HSE06 with spin–orbit coupling run on RuSbP (Pmn2_1, orthorhombic), mobile holes (h⁺) finished: Seebeck coefficient at 300 K and a carrier concentration of 1e+18 cm⁻³ = 502 μV K⁻¹, Seebeck coefficient at 300 K and a carrier concentration of 1e+19 cm⁻³ = 307 μV K⁻¹, Seebeck coefficient at 300 K and a carrier concentration of 1e+20 cm⁻³ = 134 μV K⁻¹, Seebeck coefficient at 300 K and a carrier concentration of 1e+21 cm⁻³ = 62 μV K⁻¹
r²SCAN with spin–orbit coupling run on AgSnAsTe3 (P2_1/m, monoclinic), negative charge carriers (e⁻) (remark: The undoped crystal's own electrons and holes change the coefficient by 10 μV/K or more up to 10¹⁹ per cm³ at 600 K and up to 10²⁰ at 900 K, and the second set's often at heavier doping and lower temperature too. Those values hang on the gap, and on giving electrons and holes the same relaxation time. r2SCAN usually makes a gap too narrow. HSE06 gives these bands a gap of 0.54 eV) finished: Seebeck coefficient at 300 K and a carrier concentration of 1e+18 cm⁻³ = -521 μV K⁻¹, Seebeck coefficient at 300 K and a carrier concentration of 1e+19 cm⁻³ = -326 μV K⁻¹, Seebeck coefficient at 300 K and a carrier concentration of 1e+20 cm⁻³ = -144 μV K⁻¹, Seebeck coefficient at 300 K and a carrier concentration of 1e+21 cm⁻³ = -38 μV K⁻¹
r²SCAN with spin–orbit coupling run on Ge5Te4Se (C2/m, monoclinic), mobile holes (h⁺) (remark: The undoped crystal's own electrons and holes change the coefficient by 10 μV/K or more up to 10¹⁸ per cm³ at 300 K, up to 10¹⁹ at 600 K and up to 10²⁰ at 900 K, and the second set's often at heavier doping and lower temperature too. Those values hang on the gap, and on giving electrons and holes the same relaxation time. r2SCAN usually makes a gap too narrow. HSE06 gives these bands a gap of 0.28 eV) finished: Seebeck coefficient at 300 K and a carrier concentration of 1e+18 cm⁻³ = 167 μV K⁻¹, Seebeck coefficient at 300 K and a carrier concentration of 1e+19 cm⁻³ = 106 μV K⁻¹, Seebeck coefficient at 300 K and a carrier concentration of 1e+20 cm⁻³ = 73 μV K⁻¹, Seebeck coefficient at 300 K and a carrier concentration of 1e+21 cm⁻³ = 31 μV K⁻¹
r²SCAN with spin–orbit coupling run on Ca3Si2P4 (P2_1/c, monoclinic), mobile holes (h⁺) (remark: The undoped crystal's own electrons and holes change the coefficient by 10 μV/K or more up to 10¹⁸ per cm³ at 900 K, and the second set's often at heavier doping and lower temperature too. Those values hang on the gap, and on giving electrons and holes the same relaxation time. r2SCAN usually makes a gap too narrow. HSE06 gives these bands a gap of 1.52 eV) finished: Seebeck coefficient at 300 K and a carrier concentration of 1e+18 cm⁻³ = 460 μV K⁻¹, Seebeck coefficient at 300 K and a carrier concentration of 1e+19 cm⁻³ = 266 μV K⁻¹, Seebeck coefficient at 300 K and a carrier concentration of 1e+20 cm⁻³ = 98 μV K⁻¹, Seebeck coefficient at 300 K and a carrier concentration of 1e+21 cm⁻³ = 35 μV K⁻¹
r²SCAN with spin–orbit coupling run on LaZnPO (P4/nmm, tetragonal), negative charge carriers (e⁻) (remark: The undoped crystal's own electrons and holes change the coefficient by 10 μV/K or more up to 10¹⁸ per cm³ at 900 K, and the second set's often at heavier doping and lower temperature too. Those values hang on the gap, and on giving electrons and holes the same relaxation time. r2SCAN usually makes a gap too narrow. HSE06 gives these bands a gap of 1.40 eV) finished: Seebeck coefficient at 300 K and a carrier concentration of 1e+18 cm⁻³ = -357 μV K⁻¹, Seebeck coefficient at 300 K and a carrier concentration of 1e+19 cm⁻³ = -172 μV K⁻¹, Seebeck coefficient at 300 K and a carrier concentration of 1e+20 cm⁻³ = -53 μV K⁻¹
r²SCAN with spin–orbit coupling run on Ba2ZnAsN (P21/m), electrons (remark: The undoped crystal's own electrons and holes change the coefficient by 10 μV/K or more up to 10¹⁹ per cm³ at 900 K, and the second set's often at heavier doping and lower temperature too. Those values hang on the gap, and on giving electrons and holes the same relaxation time. r2SCAN usually makes a gap too narrow. HSE06 gives these bands a gap of 1.31 eV) finished: Seebeck coefficient at 300 K and a carrier concentration of 1e+18 cm⁻³ = -593 μV K⁻¹, Seebeck coefficient at 300 K and a carrier concentration of 1e+19 cm⁻³ = -395 μV K⁻¹, Seebeck coefficient at 300 K and a carrier concentration of 1e+20 cm⁻³ = -202 μV K⁻¹, Seebeck coefficient at 300 K and a carrier concentration of 1e+21 cm⁻³ = -53 μV K⁻¹
r²SCAN with spin–orbit coupling run on ST12 Ge, negative charge carriers (e⁻) (remark: The undoped crystal's own electrons and holes change the coefficient by 10 μV/K or more up to 10¹⁸ per cm³ at 900 K, and the second set's often at heavier doping and lower temperature too. Those values hang on the gap, and on giving electrons and holes the same relaxation time. r2SCAN usually makes a gap too narrow. HSE06 gives these bands a gap of 0.93 eV) finished: Seebeck coefficient at 300 K and a carrier concentration of 1e+18 cm⁻³ = -330 μV K⁻¹, Seebeck coefficient at 300 K and a carrier concentration of 1e+19 cm⁻³ = -151 μV K⁻¹, Seebeck coefficient at 300 K and a carrier concentration of 1e+20 cm⁻³ = -63 μV K⁻¹, Seebeck coefficient at 300 K and a carrier concentration of 1e+21 cm⁻³ = -62 μV K⁻¹
HSE06 with spin–orbit coupling run on Tl3BiCl6 (P4_2/m, tetragonal), negative charge carriers (e⁻) finished: Seebeck coefficient at 300 K and a carrier concentration of 1e+18 cm⁻³ = -445 μV K⁻¹, Seebeck coefficient at 300 K and a carrier concentration of 1e+19 cm⁻³ = -256 μV K⁻¹, Seebeck coefficient at 300 K and a carrier concentration of 1e+20 cm⁻³ = -120 μV K⁻¹, Seebeck coefficient at 300 K and a carrier concentration of 1e+21 cm⁻³ = -17 μV K⁻¹
r²SCAN with spin–orbit coupling run on YAgSi (P-62m, hexagonal), mobile holes (h⁺) (remark: The undoped crystal's own electrons and holes change the coefficient by 10 μV/K or more up to 10²⁰ per cm³ at 300 K, up to 10²¹ at 600 K and up to 10²¹ at 900 K, and the second set's often at heavier doping and lower temperature too. Those values, of which some even have their sign reversed, hang on the overlap, and on giving electrons and holes the same relaxation time. r2SCAN can close a real gap. HSE06 gives these bands no gap) finished: Seebeck coefficient at 300 K and a carrier concentration of 1e+18 cm⁻³ = -18 μV K⁻¹, Seebeck coefficient at 300 K and a carrier concentration of 1e+19 cm⁻³ = -18 μV K⁻¹, Seebeck coefficient at 300 K and a carrier concentration of 1e+20 cm⁻³ = -14 μV K⁻¹, Seebeck coefficient at 300 K and a carrier concentration of 1e+21 cm⁻³ = 37 μV K⁻¹
r²SCAN with spin–orbit coupling run on monoclinic Cu2SiS3 (Cc, monoclinic), negative charge carriers (e⁻) finished: Seebeck coefficient at 300 K and a carrier concentration of 1e+18 cm⁻³ = -352 μV K⁻¹, Seebeck coefficient at 300 K and a carrier concentration of 1e+19 cm⁻³ = -178 μV K⁻¹, Seebeck coefficient at 300 K and a carrier concentration of 1e+20 cm⁻³ = -113 μV K⁻¹, Seebeck coefficient at 300 K and a carrier concentration of 1e+21 cm⁻³ = -73 μV K⁻¹
HSE06 with spin–orbit coupling run on CsGeTaS5 (P-1, triclinic), negative charge carriers (e⁻) finished: Seebeck coefficient at 300 K and a carrier concentration of 1e+18 cm⁻³ = -534 μV K⁻¹, Seebeck coefficient at 300 K and a carrier concentration of 1e+19 cm⁻³ = -336 μV K⁻¹, Seebeck coefficient at 300 K and a carrier concentration of 1e+20 cm⁻³ = -143 μV K⁻¹, Seebeck coefficient at 300 K and a carrier concentration of 1e+21 cm⁻³ = -22 μV K⁻¹
r²SCAN with spin–orbit coupling run on LiSrBi (Pnma, orthorhombic), mobile holes (h⁺) (remark: The undoped crystal's own electrons and holes change the coefficient by 10 μV/K or more up to 10¹⁸ per cm³ at 600 K and up to 10¹⁹ at 900 K, and the second set's often at heavier doping and lower temperature too. Those values hang on the gap, and on giving electrons and holes the same relaxation time. r2SCAN usually makes a gap too narrow) finished: Seebeck coefficient at 300 K and a carrier concentration of 1e+18 cm⁻³ = 313 μV K⁻¹, Seebeck coefficient at 300 K and a carrier concentration of 1e+19 cm⁻³ = 150 μV K⁻¹, Seebeck coefficient at 300 K and a carrier concentration of 1e+20 cm⁻³ = 54 μV K⁻¹
HSE06 with spin–orbit coupling run on L12 YAl3, negative charge carriers (e⁻) finished: Seebeck coefficient at 300 K and a carrier concentration of 1e+18 cm⁻³ = 1 μV K⁻¹, Seebeck coefficient at 300 K and a carrier concentration of 1e+19 cm⁻³ = 1 μV K⁻¹, Seebeck coefficient at 300 K and a carrier concentration of 1e+20 cm⁻³ = 1 μV K⁻¹, Seebeck coefficient at 300 K and a carrier concentration of 1e+21 cm⁻³ = 1 μV K⁻¹
r²SCAN with spin–orbit coupling run on BaTiSe3 (P6_3/mmc, hexagonal), mobile holes (h⁺) (remark: The undoped crystal's own electrons and holes change the coefficient by 10 μV/K or more up to 10²¹ per cm³ at 300 K, up to 10²¹ at 600 K and up to 10²¹ at 900 K, and the second set's often at heavier doping and lower temperature too. Those values, of which some even have their sign reversed, hang on the overlap, and on giving electrons and holes the same relaxation time. r2SCAN can close a real gap. HSE06 gives these bands no gap) finished: Seebeck coefficient at 300 K and a carrier concentration of 1e+18 cm⁻³ = -28 μV K⁻¹, Seebeck coefficient at 300 K and a carrier concentration of 1e+19 cm⁻³ = -28 μV K⁻¹, Seebeck coefficient at 300 K and a carrier concentration of 1e+20 cm⁻³ = -25 μV K⁻¹, Seebeck coefficient at 300 K and a carrier concentration of 1e+21 cm⁻³ = 48 μV K⁻¹
r²SCAN with spin–orbit coupling run on BaSrMgSi2O7 (P2_1, monoclinic), mobile holes (h⁺) (remark: The holes are so heavy that they may hop rather than move in bands, which the calculation assumes) finished: Seebeck coefficient at 300 K and a carrier concentration of 1e+18 cm⁻³ = 765 μV K⁻¹, Seebeck coefficient at 300 K and a carrier concentration of 1e+19 cm⁻³ = 566 μV K⁻¹, Seebeck coefficient at 300 K and a carrier concentration of 1e+20 cm⁻³ = 368 μV K⁻¹, Seebeck coefficient at 300 K and a carrier concentration of 1e+21 cm⁻³ = 173 μV K⁻¹
HSE06 with spin–orbit coupling run on weberite-type La3NbO7 (Pnma, orthorhombic), mobile holes (h⁺) finished: Seebeck coefficient at 300 K and a carrier concentration of 1e+18 cm⁻³ = 640 μV K⁻¹, Seebeck coefficient at 300 K and a carrier concentration of 1e+19 cm⁻³ = 442 μV K⁻¹, Seebeck coefficient at 300 K and a carrier concentration of 1e+20 cm⁻³ = 247 μV K⁻¹, Seebeck coefficient at 300 K and a carrier concentration of 1e+21 cm⁻³ = 81 μV K⁻¹